First-principles data

According to r2SCAN+rVV10, K₄GeSe₄ (#218) has a shear elastic modulus of 10 GPa and an elastic modulus of 27 GPa.
According to r2SCAN+rVV10, LaYBiAs (R3m) has a shear elastic modulus of 39.3 GPa, an elastic modulus of 98.3 GPa, a Poisson's ratio (μ) of 0.25, a density ρ of 7.06 g/cc, a bulk modulus B of 65.9 GPa and a universal anisotropy factor A_U of 1.1.
At the r2SCAN+rVV10 level, Ba(OH)I (#62) shows a shear elastic modulus of 12.0 GPa, an elastic modulus of 31.0 GPa, a Poisson's ratio (μ) of 0.29, a density ρ of 4.75 g/cc, a bulk modulus B of 24.4 GPa and a universal anisotropy factor A_U of 0.34.
At the DFT-r2SCAN level, V₃NiB₅ (#63) shows a shear elastic modulus of 219 GPa and an elastic modulus of 524 GPa.
According to DFT-r2SCAN, Zr₃RhPt₂Al₃ (#189) has a shear elastic modulus of 55.0 GPa, an elastic modulus of 148 GPa, a Poisson's ratio (μ) of 0.35, a density ρ of 8.90 g/cc, a bulk modulus B of 164 GPa and a universal anisotropy factor A_U of 2.3.
According to DFT-r2SCAN, pyrochlore Cd₂Nb₂O₇ has a shear elastic modulus of 86 GPa and an elastic modulus of 221 GPa.
According to DFT-r2SCAN, HfNbMoZn (#99) has a shear elastic modulus of 48.6 GPa, an elastic modulus of 132 GPa, a Poisson's ratio (μ) of 0.36, a density ρ of 10.4 g/cc, a bulk modulus B of 154 GPa and a universal anisotropy factor A_U of 0.18.
At the r2SCAN+U level, LaCrWO₆ (#163) shows a shear elastic modulus of 54.9 GPa, an elastic modulus of 147 GPa, a Poisson's ratio (μ) of 0.34, a density ρ of 6.55 g/cc, a bulk modulus B of 144 GPa and a universal anisotropy factor A_U of 0.89.
At the DFT-r2SCAN level, Heusler Ni₂ZnGe shows a shear elastic modulus of 42 GPa and an elastic modulus of 118 GPa.
At the DFT-r2SCAN level, Ti₃W₂ReSi₁₂ (#21) shows a shear elastic modulus of 155 GPa and an elastic modulus of 368 GPa.
At the DFT-r2SCAN level, BaIrZn2In (P4/mmm) shows a shear elastic modulus of 29.4 GPa, an elastic modulus of 78.0 GPa, a Poisson's ratio (μ) of 0.32, a density ρ of 7.69 g/cc, a bulk modulus B of 73.8 GPa and a universal anisotropy factor A_U of 10.
According to DFT-r2SCAN, Ta₇Nb₈C₁₆Po (#2) has a shear elastic modulus of 207 GPa and an elastic modulus of 505 GPa.
According to DFT-r2SCAN, Ir₂VGa (#123) has a shear elastic modulus of 122 GPa, an elastic modulus of 317 GPa, a Poisson's ratio (μ) of 0.30, a density ρ of 15.2 g/cc, a bulk modulus B of 261 GPa and a universal anisotropy factor A_U of 0.40.
At the DFT-r2SCAN level, ScMgAuZn (#216) shows a shear elastic modulus of 38.8 GPa, an elastic modulus of 102 GPa, a Poisson's ratio (μ) of 0.31, a density ρ of 7.70 g/cc, a bulk modulus B of 90.4 GPa and a universal anisotropy factor A_U of 2.1.
According to DFT-r2SCAN, La₂CuGa (#225) has a shear elastic modulus of 19.1 GPa, an elastic modulus of 51.2 GPa, a Poisson's ratio (μ) of 0.34, a density ρ of 6.60 g/cc, a bulk modulus B of 53.7 GPa and a universal anisotropy factor A_U of 0.16.
According to r2SCAN+rVV10, vacancy-ordered double perovskite Cs₂PtCl₆ has a shear elastic modulus of 9.1 GPa, an elastic modulus of 22.9 GPa, a Poisson's ratio (μ) of 0.26, a density ρ of 4.30 g/cc, a bulk modulus B of 16.1 GPa and a universal anisotropy factor A_U of 0.32. When Cs2PtCl6 (Fm-3m) is measured, the density is 4.197 g/cm³.